Within r2SCAN+U+rVV10, RbV2Br6 (C2/m) is found to have a convex hull distance ΔE_hull of 43 meV per atom, a density of states at the Fermi energy of 0.41 per eV per atom, an unrenormalised electronic heat capacity coefficient of 8.73 mJ/(mol K²) and a theoretical density of 3.78 g/cm^3.

V6WMo2 (Fmmm) was studied in r²SCAN, where its convex hull distance ΔE_hull equals 30 meV per atom, its atomisation energy per atom equals 5.31 eV atom⁻¹, its density of states at the Fermi energy equals 1.05 per eV per atom, its unrenormalised electronic heat capacity coefficient equals 22.32 mJ/(mol K²), its theoretical density equals 8.93 g/cm^3 and its SOC-corrected formation energy equals -0.058 eV atom⁻¹.

V2CoPt8 (C2/m, #12) was studied in r²SCAN, where its convex hull distance ΔE_hull equals 61 meV per atom, its atomisation energy per atom equals 5.78 eV atom⁻¹, its density of states at the Fermi energy equals 0.78 per eV per atom, its unrenormalised electronic heat capacity coefficient equals 20.1 mJ/(mol K²), its theoretical density equals 17.75 g/cm^3 and its SOC-corrected formation energy equals -0.354 eV atom⁻¹.

MgAg3Au (Cmcm, #63) was studied in r²SCAN, where its convex hull distance ΔE_hull equals 32 meV per atom, its atomisation energy per atom equals 2.96 eV atom⁻¹, its density of states at the Fermi energy equals 0.26 per eV per atom, its unrenormalised electronic heat capacity coefficient equals 3.00 mJ/(mol K²), its theoretical density equals 10.45 g/cm^3 and its SOC-corrected formation energy equals -0.214 eV atom⁻¹.

Within r²SCAN, FePd9Al2 (P4/mmm, #123) is found to have a convex hull distance ΔE_hull of 37 meV per atom, an atomisation energy per atom of 4.51 eV atom⁻¹, a density of states at the Fermi energy of 0.69 per eV per atom, an unrenormalised electronic heat capacity coefficient of 19.6 mJ/(mol K²) and a theoretical density of 10.21 g/cm^3.

Hf4GaSi (P4/mcc, #124) was studied in r²SCAN, where its convex hull distance ΔE_hull equals 0.0 meV per atom, its atomisation energy per atom equals 6.12 eV atom⁻¹, its density of states at the Fermi energy equals 0.59 per eV per atom, its unrenormalised electronic heat capacity coefficient equals 8.40 mJ/(mol K²), its theoretical density equals 11.79 g/cm^3 and its SOC-corrected formation energy equals -0.630 eV atom⁻¹.

Within r²SCAN, NbNiAl2 (P4/mmm, #123) is found to have a convex hull distance ΔE_hull of 64 meV per atom, an atomisation energy per atom of 5.11 eV atom⁻¹, a density of states at the Fermi energy of 0.44 per eV per atom, an unrenormalised electronic heat capacity coefficient of 4.16 mJ/(mol K²) and a theoretical density of 6.03 g/cm^3.

Ba4CaPa3O12 (Im-3m, #229) was studied in r²SCAN, where its convex hull distance ΔE_hull equals 20 meV per atom, its atomisation energy per atom equals 6.68 eV atom⁻¹, its density of states at the Fermi energy equals 0.66 per eV per atom, its unrenormalised electronic heat capacity coefficient equals 31.0 mJ/(mol K²), its theoretical density equals 7.00 g/cm^3 and its SOC-corrected formation energy equals -3.519 eV atom⁻¹.

Within r²SCAN, Hf3ZrFe4 (P4/mmm, #123) is found to have a convex hull distance ΔE_hull of 95 meV per atom, an atomisation energy per atom of 5.53 eV atom⁻¹, a density of states at the Fermi energy of 0.33 per eV per atom, an unrenormalised electronic heat capacity coefficient of 6.16 mJ/(mol K²), a theoretical density of 11.34 g/cm^3 and a SOC-corrected formation energy of -0.113 eV atom⁻¹.

Sc2ZrP3 (Pnma, #62) was studied in r²SCAN, where its convex hull distance ΔE_hull equals 0.0 meV per atom, its atomisation energy per atom equals 5.65 eV atom⁻¹, its density of states at the Fermi energy equals 0.23 per eV per atom, its unrenormalised electronic heat capacity coefficient equals 3.24 mJ/(mol K²) and its theoretical density equals 4.07 g/cm^3.

Within r²SCAN, ThRhSiH (P4/nmm, #129) is found to have a convex hull distance ΔE_hull of 0.0 meV per atom, an atomisation energy per atom of 5.56 eV atom⁻¹, a density of states at the Fermi energy of 0.37 per eV per atom, an unrenormalised electronic heat capacity coefficient of 3.52 mJ/(mol K²), a theoretical density of 9.59 g/cm^3 and a SOC-corrected formation energy of -0.968 eV atom⁻¹.

Within r2SCAN+rVV10, La2CoS (Cmcm, #63) is found to have a convex hull distance ΔE_hull of 80 meV per atom, an atomisation energy per atom of 5.31 eV atom⁻¹, a density of states at the Fermi energy of 0.43 per eV per atom, an unrenormalised electronic heat capacity coefficient of 4.04 mJ/(mol K²) and a theoretical density of 5.99 g/cm^3.

Pd2SnGe (P21/m) was studied in r²SCAN, where its convex hull distance ΔE_hull equals 16 meV per atom, its atomisation energy per atom equals 4.28 eV atom⁻¹, its density of states at the Fermi energy equals 0.30 per eV per atom, its unrenormalised electronic heat capacity coefficient equals 2.80 mJ/(mol K²), its theoretical density equals 9.37 g/cm^3 and its SOC-corrected formation energy equals -0.440 eV atom⁻¹.

Ca6AuGa5 (Cmmm) was studied in r²SCAN, where its convex hull distance ΔE_hull equals 56 meV per atom, its atomisation energy per atom equals 3.04 eV atom⁻¹, its density of states at the Fermi energy equals 0.49 per eV per atom, its unrenormalised electronic heat capacity coefficient equals 14.0 mJ/(mol K²), its theoretical density equals 4.50 g/cm^3 and its SOC-corrected formation energy equals -0.532 eV atom⁻¹.

Within r2SCAN+rVV10, LaMgBi2 (P4/mmm) is found to have a convex hull distance ΔE_hull of 145 meV per atom, an atomisation energy per atom of 3.44 eV atom⁻¹, a density of states at the Fermi energy of 0.52 per eV per atom, an unrenormalised electronic heat capacity coefficient of 4.88 mJ/(mol K²), a theoretical density of 8.27 g/cm^3 and a SOC-corrected formation energy of -0.648 eV atom⁻¹.

Within r²SCAN, RuRhInSn (Pmmm) is found to have a convex hull distance ΔE_hull of 84 meV per atom, an atomisation energy per atom of 4.61 eV atom⁻¹, a density of states at the Fermi energy of 0.40 per eV per atom, an unrenormalised electronic heat capacity coefficient of 3.72 mJ/(mol K²), a theoretical density of 11.02 g/cm^3 and a SOC-corrected formation energy of -0.262 eV atom⁻¹.

TaNi2B4 (Immm, #71) was studied in r²SCAN, where its convex hull distance ΔE_hull equals 39 meV per atom, its atomisation energy per atom equals 6.45 eV atom⁻¹, its density of states at the Fermi energy equals 0.38 per eV per atom, its unrenormalised electronic heat capacity coefficient equals 6.23 mJ/(mol K²), its theoretical density equals 9.45 g/cm^3 and its SOC-corrected formation energy equals -0.444 eV atom⁻¹.

Within r2SCAN+rVV10, La4Bi2Te (I-42d, #122) is found to have a convex hull distance ΔE_hull of 47 meV per atom, an atomisation energy per atom of 4.77 eV atom⁻¹, a density of states at the Fermi energy of 0.99 per eV per atom, an unrenormalised electronic heat capacity coefficient of 16.38 mJ/(mol K²), a theoretical density of 7.88 g/cm^3 and a SOC-corrected formation energy of -1.250 eV atom⁻¹.

Within r²SCAN, BaPtGa3 (I4mm, #107) is found to have a convex hull distance ΔE_hull of 8 meV per atom, an atomisation energy per atom of 3.95 eV atom⁻¹, a density of states at the Fermi energy of 0.46 per eV per atom, an unrenormalised electronic heat capacity coefficient of 5.35 mJ/(mol K²), a theoretical density of 8.24 g/cm^3 and a SOC-corrected formation energy of -0.695 eV atom⁻¹.

Within r2SCAN+rVV10, SnBi (Fmmm, #69) is found to have a convex hull distance ΔE_hull of 84 meV per atom, an atomisation energy per atom of 2.92 eV atom⁻¹, a density of states at the Fermi energy of 0.46 per eV per atom, an unrenormalised electronic heat capacity coefficient of 2.16 mJ/(mol K²), a theoretical density of 8.99 g/cm^3 and a SOC-corrected formation energy of 0.095 eV atom⁻¹.

TaV14W (Cmmm, #65) was studied in r²SCAN, where its convex hull distance ΔE_hull equals 49 meV per atom, its atomisation energy per atom equals 5.08 eV atom⁻¹, its density of states at the Fermi energy equals 1.26 per eV per atom, its unrenormalised electronic heat capacity coefficient equals 47.5 mJ/(mol K²), its theoretical density equals 8.07 g/cm^3 and its SOC-corrected formation energy equals 0.000 eV atom⁻¹.

Within r²SCAN, Ta8Co (I4/mmm, #139) is found to have a convex hull distance ΔE_hull of 53 meV per atom, an atomisation energy per atom of 7.61 eV atom⁻¹, a density of states at the Fermi energy of 0.87 per eV per atom, an unrenormalised electronic heat capacity coefficient of 18.36 mJ/(mol K²), a theoretical density of 16.12 g/cm^3 and a SOC-corrected formation energy of -0.016 eV atom⁻¹.

Mg4Rh2GeSi (P-6m2, #187) was studied in r²SCAN, where its convex hull distance ΔE_hull equals 22 meV per atom, its atomisation energy per atom equals 3.83 eV atom⁻¹, its density of states at the Fermi energy equals 0.22 per eV per atom, its unrenormalised electronic heat capacity coefficient equals 4.08 mJ/(mol K²) and its theoretical density equals 4.93 g/cm^3.

Within r²SCAN, ZrZn3 (P63/mmc) is found to have a convex hull distance ΔE_hull of 0.0 meV per atom, an atomisation energy per atom of 2.85 eV atom⁻¹, a density of states at the Fermi energy of 0.42 per eV per atom, an unrenormalised electronic heat capacity coefficient of 3.92 mJ/(mol K²) and a theoretical density of 7.45 g/cm^3.